DFT results

DyCsS2 (P63/mmc) by optB86b-vdW => unit cell volume (Z = 2) 226.5 Å³, volume per atom 28.31 Å³
Al6AgSr (P4/mmm) by PET-OMAD-S (machine-learned potential) => unit cell volume 163.6 Å³, number of atoms in the cell 8, volume per atom 20.46 Å³